Simulation summary

tetragonal VZn8 (space group I4/mmm) was studied in r²SCAN, where its V 3d projected DOS at the Fermi level (states/eV per V atom) equals 1.27 and its Zn 3d projected DOS at the Fermi level (states/eV per Zn atom) equals 0.008.
Within HSE06 + spin-orbit coupling, hexagonal ZrBeSi (space group P6_3/mmc) is found to have an undoped a-axis Seebeck coefficient at 300 K of -18 μV/K, an undoped a-axis Seebeck coefficient at 600 K of -16 μV/K, an undoped a-axis Seebeck coefficient at 900 K of -13 μV/K, an intrinsic S_cc(300 K) of -8 μV/K, an intrinsic S_cc(600 K) of -16 μV/K and an intrinsic S_cc(900 K) of -24 μV/K.
Within r²SCAN, Ta4Nb5 (space group I4/mmm) (remark: metallic, and in good metals electrons carry most of the heat) is found to have a ratio of bulk to shear moduli (K/G) of 4.03, a longitudinal sound velocity of 4.54 km/s, a shear wave velocity of 1.96 km/s, an average elastic wave velocity v_m of 2.21 km/s, a Θ_D of 251 K and a glass limit of κ_lat of 0.68 W/(m K).
A neutral manganese-on-aluminum antisite defect (next to 9 Al and 2 Co) in orthorhombic MnCoAl12 (space group Amm2) (42 atoms per supercell) was studied in r²SCAN (remark: doubtful), where its mean radial displacement of the defect's first coordination shell (positive outward) equals -0.015 angstrom and its max. displacement of host atoms equals 0.115 angstrom.
Within PBEsol, Ti3Mo2Cu (space group P4/mmm) is found to have an E_form of -0.11 eV atom⁻¹.
Within r²SCAN + spin-orbit coupling, orthorhombic In2CrS4 (space group Imma) is found to have a magneto-crystalline anisotropy energy density K_MCA of 0.28 MJ/m³ and an E_MAE of 0.27 meV per magnetic atom.
hexagonal HfSiC2 (space group P6_3mc) was studied in PBEsol, where its E_form equals -0.06 eV atom⁻¹.
Within r²SCAN, tetragonal Mn2Co2Ni2InAl (space group P-4m2) is found to have an ε_2 at 0.5 eV excluding the intraband (Drude) term of 14, an ε_2 at 0.75 eV excluding the intraband (Drude) term of 6.6, an ε_2 at 1 eV excluding the intraband (Drude) term of 7.2, an ε_2 at 1.25 eV excluding the intraband (Drude) term of 10, an ε_2 at 1.5 eV excluding the intraband (Drude) term of 13 and an ε_2 at 2 eV excluding the intraband (Drude) term of 22.
Within r²SCAN, K2CoH5 (space group P4/mmm) is found to have a Co–H nearest-neighbor distance of 1.55 angstrom and a K–H nearest-neighbor distance of 2.69 angstrom.
tetragonal BiCrWO6 (space group P4_2nm) (at T = 600 K) was studied in r²SCAN+U, where its grain-interior phonon thermal conductivity parallel to a at 100 nm grain size equals 2.3 W/(m K), its single-grain lattice thermal conductivity κ_l (b axis, 100 nm grain) equals 2.3 W/(m K) and its single-grain lattice thermal conductivity κ_l (c axis, 100 nm grain) equals 1.7 W/(m K).
Within r²SCAN+rVV10, trigonal CaCd2Sb2 (space group P-3m1) is found to have an E_form of -0.58 eV atom⁻¹.
Within HSE06+D3(BJ), monoclinic BiSbSeTe2 (space group P2/m) (+1.5% [010] uniaxial strain) is found to have a calculated direct gap E_g,dir of 0.160 eV, an E_strained − E_unstrained of 1.365 meV/atom and a uniaxial tensile stress (negative in compression) of 1.022 GPa.